Computed values

Formula  Symmetry  Case  Functional  Remark  Result
hexagonal ordered Ga$_{0.5}$Al$_{0.5}$Te  P$\bar{6}$m2  -  r²SCAN  -  bulk modulus 18 GPa
orthorhombic ZrPdAl$_{2}$  Cmcm  -  r²SCAN  -  interband ε2 (3 eV) 12; interband ε2 (5 eV) 12
L12 NpGa$_{3}$  -  -  r²SCAN  -  reflectance (450 nm) 63 %; reflectance (550 nm) 67 %; reflectance (633 nm) 66 %; reflectance (650 nm) 65 %
rhombohedral Ge$_{3}$Si$_{6}$C  R3m  -  SevenNet-l3i5 (machine-learned potential)  -  elastic constant C44 39.76 GPa; Poisson's ratio (Hill average) 0.302; Vickers hardness (empirical estimate) 5.714 GPa; longitudinal speed of sound in a polycrystal 6.225 km/s; transverse speed of sound in a polycrystal 3.314 km/s; elastic Debye temperature 411.7 K
Zn$_{2}$SiO$_{4}$-V  -  T/K = 600  r²SCAN  -  median free path (heat carriers) 14 nm; median speed (heat carriers) 3.6 km/s; median lifetime (heat carriers) 4.0 ps
tetragonal Ga$_{2}$AlBSb$_{4}$  P$\bar{4}$2m  -  GGA-PBEsol  -  volume 26 Å³/atom
monoclinic C$_{16}$H$_{18}$O$_{2}$  P2$_{1}$/c  -  r²SCAN+rVV10  -  energy above hull 164 meV/atom; cohesive energy 4.89 eV/atom; density 1.32 g/cm³
cubic VCo  Pm$\bar{3}$m  -  r²SCAN  -  density 7.568 g/cm³; mean distance to the nearest neighbour 2.502 Å; lattice constant a 2.889 Å; mean distance from the Co site to its 8 nearest neighbours 2.502 Å
Pb2O3  P21/c  at 600 K  r²SCAN  -  lattice thermal conductivity (a) 1.1 W/(m K); lattice thermal conductivity (b) 1.3 W/(m K); lattice thermal conductivity (c) 1.3 W/(m K)
Pm-3m SrTl(110) on P-4m2 InGaP2(100) [zincblende (110)], fit 3  -  -  r²SCAN+rVV10  this method failed a lab check: work of separation  work of separation 1.22 J/m²
V deposited on GaP(001)  -  -  r²SCAN with HSE06 band edges  this method failed a lab check: a barrier's change between two contacts on one III–V crystal; this method failed a lab check: a barrier's change between two nitrides or other such compounds on Si or Ge  electron barrier 1.13 eV; hole barrier 1.10 eV
NbSn2  Fddd  -  r²SCAN  -  plasma energy 3.3 eV; root mean square Fermi speed 0.42 ×10⁶ m/s; states of both spins at Fermi level 0.52 per eV per atom; electron phonon coupling lambda 1.37; transport electron phonon coupling 1.44; phonon energy below which half of the transport coupling lies 4.6 meV